* Co4Ga5Mn [P4/mmm]: MACE-MPA-0 (machine-learned potential) unit-cell volume (Z = 1) 123.2 Å³, volume per atom 12.32 Å³
* PbSeSnTe [P21/m]: r2SCAN+rVV10+SOC unit-cell volume 241.3 Å³, number of atoms in the cell 8
* MgS2Zr [P63/mmc]: r²SCAN unit-cell volume (8 atoms) 141.6 Å³
* Ag2InGaSSe3 [P1]: r2SCAN-L unit-cell volume 204.9 Å³, number of formula units Z 1, volume per atom 25.61 Å³
* CsAu3S2 [P-3m1]: PET-OMAD-S (machine-learned potential) unit-cell volume (6 atoms) 172.3 Å³, volume per atom 28.72 Å³
* AsCoO4 [C2/m]: vdW-DF2 unit-cell volume (12 atoms) 138.1 Å³
* AuGaTe2 [R-3m]: PET-OMat-S (machine-learned potential) unit-cell volume (hexagonal axes, Z = 3) 301.1 Å³
* Ag2PdY3 [P-3m1]: GGA-PBEsol unit-cell volume (Z = 1) 133.3 Å³
* NbAuAl [P63/mmc]: LDA unit-cell volume 96.66 Å³, number of atoms in the cell 6
* CeIr2P2Th [P-3m1]: r²SCAN unit-cell volume 118.1 Å³, number of formula units Z 1, volume per atom 19.68 Å³
* MgMo2Si2 [P4/mbm]: HSE unit-cell volume (10 atoms) 143.2 Å³, volume per atom 14.32 Å³
* O12V3W2 [Pbcn]: r2SCAN+U unit-cell volume 1085 Å³, number of atoms in the cell 68
* V6Mo [R-3]: MACE-MPA-0 (machine-learned potential) unit-cell volume (hexagonal axes) 287.7 Å³, number of atoms in the cell 21
* hexagonal close-packed Pt: GGA-PBE unit-cell volume (2 atoms) 31.46 Å³
* C3SiZr4 [P63/mmc]: PET-MAD-S 1.6 (machine-learned potential) unit-cell volume 236.3 Å³, number of formula units Z 2
* CoNi2 [Cmcm]: r²SCAN unit-cell volume (12 atoms) 126.8 Å³
* CrIr [Pmma]: r²SCAN unit-cell volume 51.30 Å³, number of formula units Z 2
* ferroelectric LiNbO3 [R3c]: r²SCAN unit-cell volume (hexagonal axes) 317.4 Å³, number of formula units Z 6
* Ca2N4SnZr [P2/m]: MACE-MPA-0 (machine-learned potential) unit-cell volume 107.8 Å³, number of atoms in the cell 8
* I6Li2Ti [P-31m]: HSE06+D3 unit-cell volume (Z = 1) 301.1 Å³
* GeHfNi [P21/m]: r²SCAN unit-cell volume 270.9 Å³, number of formula units Z 6
* O8V2Zn3 [P21/c]: r2SCAN+U unit-cell volume 347.1 Å³, number of atoms in the cell 26, volume per atom 13.35 Å³
* β-BaO8P2Zr: r2SCAN+rVV10 unit-cell volume 178.9 Å³, number of formula units Z 1, volume per atom 14.91 Å³
* Au2Dy2V [P4/mbm]: GGA-PBE unit-cell volume 230.5 Å³, number of formula units Z 2, volume per atom 23.05 Å³
* Ir5Ru [P4/mmm]: PET-OMat-S (machine-learned potential) unit-cell volume (Z = 1) 86.28 Å³
* Sc3Sb2Te [P63/mmc]: r2SCAN+rVV10 unit-cell volume (Z = 2) 302.6 Å³
* Pb5Se2Te4Zn [P3m1]: GGA-PBEsol unit-cell volume 461.1 Å³, number of atoms in the cell 12
* Cu2Sb2Sr [P4/nmm]: PET-OMAD-S (machine-learned potential) unit-cell volume 217.4 Å³, number of formula units Z 2, volume per atom 21.74 Å³
* zinc-blende CuCl [F-43m]: r2SCAN+D4 unit-cell volume 151.5 Å³, number of atoms in the cell 8
* Fe6Ge2SiSn3 [P3m1]: PET-OMat-S (machine-learned potential) unit-cell volume 191.7 Å³, number of formula units Z 1
* NbS2Se4Sn2 [P3m1]: rVV10 unit-cell volume (9 atoms) 219.9 Å³, volume per atom 24.44 Å³
* AlTi15O32 [I-4m2]: HSE unit-cell volume (96 atoms) 1077 Å³